Simulation summary

TaV5 (space group C2/m) by PBEsol => cell volume V (12 atoms) 165.5 Å³
orthorhombic NdFeO3 by revPBE => cell volume V (20 atoms) 247.8 Å³, volume per atom 12.39 Å³
BaHfAu2Ga2 (space group P-6m2) by r2SCAN => cell volume V 136.9 Å³, number of formula units Z 1
InGeTe2 (space group R-3m) by r²SCAN+rVV10 => cell volume V (hexagonal axes, Z = 3) 334.1 Å³, volume per atom 27.84 Å³
AuCrS2 (space group R-3m) by LDA => cell volume V (hexagonal axes, 12 atoms) 208.7 Å³, volume per atom 17.39 Å³
Cr4As3 (space group Cm) by r2SCAN => cell volume V (28 atoms) 455.3 Å³
SrP5 (space group Pnma) by r2SCAN => cell volume V 518.9 Å³, number of formula units Z 4, volume per atom 21.62 Å³
Y2TeS (space group R3m) by BEEF-vdW => cell volume V (hexagonal axes) 302.0 Å³, number of formula units Z 3, volume per atom 25.17 Å³
Al3BP4 (space group Amm2) by GFN1-xTB (tight binding) => cell volume V (Z = 2) 306.2 Å³
HgZnO2 (space group R-3m) by r²SCAN+D3(BJ) => cell volume V (hexagonal axes) 159.3 Å³, number of formula units Z 3
CoNiSi2 (space group P2_1) by MACE-MPA-0 (machine-learned potential) => cell volume V (8 atoms) 87.36 Å³
LaFe4Al8 (space group I4/mmm) by r2SCAN => cell volume V (Z = 2) 397.3 Å³